Calculated properties

N3NbTi2 [P-3m1, no. 164] was studied in DFT (PBE), where its conventional cell volume (Z = 1) equals 59.98 Å³.
Within DFT (r2SCAN), RuPtZn6 [Fm-3m] is found to have a conventional cell volume (32 atoms) of 438.7 Å³.
Within DFT (r2SCAN), CaGeSe4Zn [I-4, no. 82] is found to have a conventional cell volume (Z = 2) of 390.1 Å³.
Within DFT (r2SCAN), Br12K4Mn3 [I4/m, no. 87] is found to have a conventional cell volume of 1149 Å³ and a number of formula units Z of 2.
TaZnNi [P63/mmc] was studied in LAK, where its conventional cell volume (6 atoms) equals 86.95 Å³ and its volume per atom equals 14.49 Å³.
Ag2BaPt3 [P6/mmm, no. 191] was studied in DFT-LDA, where its conventional cell volume (6 atoms) equals 115.2 Å³.
Within r²SCAN+U, Na4NiOF4 [Pmmn] is found to have a conventional cell volume (20 atoms) of 227.4 Å³ and a volume per atom of 11.37 Å³.
As2BGa2Sb [Imm2, no. 44] was studied in DFT-LDA, where its conventional cell volume (12 atoms) equals 249.1 Å³ and its volume per atom equals 20.76 Å³.
Within r²SCAN+U+rVV10, CoCu2O5Sb [C2/m, no. 12] is found to have a conventional cell volume of 1682 Å³ and a number of formula units Z of 16.
CuRh2Si [Pnma, no. 62] was studied in DFT (r2SCAN), where its conventional cell volume equals 209.6 Å³, its number of atoms in the cell equals 16 and its volume per atom equals 13.10 Å³.
HfTa3 [Cmmm, no. 65] was studied in PET-MAD-S 1.6 (machine-learned potential), where its conventional cell volume equals 152.0 Å³, its number of formula units Z equals 2 and its volume per atom equals 18.99 Å³.
O6PSrV [C2, no. 5] was studied in DFT (r2SCAN), where its conventional cell volume (Z = 2) equals 239.6 Å³ and its volume per atom equals 13.31 Å³.
Within r²SCAN+rVV10, Br2Cl4Rb2Te [I4/m, no. 87] is found to have a conventional cell volume (18 atoms) of 556.0 Å³.
Within hybrid DFT (HSE06), In7PbSn [P312, no. 149] is found to have a conventional cell volume (Z = 1) of 245.9 Å³.
Within DFT-LDA, CuGa2Rh [I-4m2, no. 119] is found to have a conventional cell volume of 103.7 Å³ and a number of atoms in the cell of 8.
Within DFT (r2SCAN), ClCsF [I4/mmm, no. 139] is found to have a conventional cell volume of 344.9 Å³, a number of atoms in the cell of 12 and a volume per atom of 28.74 Å³.
Within r²SCAN+rVV10, Sm(HSeO3)(SeO3)·2H2O [P212121, no. 19] is found to have a conventional cell volume (Z = 4) of 754.6 Å³.
AlNi5Se2 [I4/mmm, no. 139] was studied in vdW-DF3-opt1, where its conventional cell volume equals 227.4 Å³ and its number of atoms in the cell equals 16.
Within PET-OMAD-S+D3(BJ) (machine-learned potential), Se [P3121] is found to have a conventional cell volume of 67.21 Å³ and a number of atoms in the cell of 3.
Within DFT (r2SCAN), Na2O3Pt [C2/m, no. 12] is found to have a conventional cell volume of 268.2 Å³ and a number of atoms in the cell of 24.
Within DFT (r2SCAN), ZrRuAu2 [P4/mmm] is found to have a conventional cell volume (4 atoms) of 67.54 Å³.
Within MACE-MPA-0 (machine-learned potential), Au2Pt4S3Se3 [P3m1, no. 156] is found to have a conventional cell volume (12 atoms) of 235.4 Å³.
Within PBE+D3(BJ), delta-GaSe [P63mc] is found to have a conventional cell volume (16 atoms) of 393.6 Å³.
Within PET-OMat-S (machine-learned potential), C2CoMnO6 [R-3, no. 148] is found to have a conventional cell volume (hexagonal axes) of 306.2 Å³ and a number of atoms in the cell of 30.